First-principles data

r2SCAN meta-GGA predicts that AcAgSn in P6_3/mmc has a density ρ of 8.50 g cm⁻³, a formation energy ΔE_cp relative to the most competing phases of -77 meV atom⁻¹, a crystal binding energy relative to isolated atoms of 3.92 eV/atom and an electronic density of states at the Fermi level N(E_F) of 0.12 per eV per atom. r2SCAN meta-GGA predicts that Y2Po3O9 in C2 (remark: without LO-TO splitting) has a highest optical phonon frequency at Γ of 684 cm^-1. DFT (PBEsol) predicts that ScGa2AlN4 in Cmmm has a θ_D from the mean sound velocity of 790.9 K. PET-MAD-S 1.6 (machine-learned potential) gives TaWC in P3m1 a lowest zone-center optical phonon frequency (negative if imaginary) of 104.2 cm^-1. r2SCAN+rVV10 gives K2Cd3Te4 in Ibam a density ρ of 4.91 g cm⁻³ and a crystal binding energy relative to isolated atoms of 2.55 eV/atom. Measurements on K2Cd3Te4 (orthorhombic) find a density of 4.93 g/cm³ (193 K, X-ray density). r2SCAN meta-GGA gives RbCuThSe3 in Cmcm a density ρ of 5.83 g cm⁻³, a formation energy ΔE_cp relative to the most competing phases of -63 meV atom⁻¹ and a crystal binding energy relative to isolated atoms of 4.58 eV/atom. r2SCAN meta-GGA predicts that LiSc2NbO6 in R3 has a volume per atom of 11.4 Å³ per atom. r2SCAN meta-GGA predicts that LaPd4Sb12 in Im-3 has a ΔH_f of -0.34 eV/atom. DFT (PBE) predicts that CdZn2Te3 in P3m1 has a harmonic mean of the directional hole effective masses of 0.172 m_e. r2SCAN meta-GGA gives TlYF6 in P2_1/m a density ρ of 6.91 g cm⁻³, a formation energy ΔE_cp relative to the most competing phases of 5 meV atom⁻¹ and a crystal binding energy relative to isolated atoms of 4.68 eV/atom. DFT (PBEsol) predicts that D022 TiAl3 in I4/mmm (+0.8% uniaxial strain along [001]) has a lowest zone-center optical phonon frequency (negative if imaginary) of 199.0 cm^-1, a phonon-limited basal-plane resistivity at 300 K of 9.448 μΩ cm, a phonon-limited resistivity along the c axis at 300 K of 10.48 μΩ cm, a dimensionless electron–phonon coupling λ_el-ph of 0.159 and a mean free path l_e of conduction electrons at 300 K of 15.73 nm. Experiment gives TiAl3 (I4/mmm) a resistivity of 20 μΩ cm (film, approximate value). DFT (PBEsol) predicts that MoTi2N3 in I4/mmm (on the lattice of ZrTi2N3) has a calculated band-gap energy of 0.00 eV.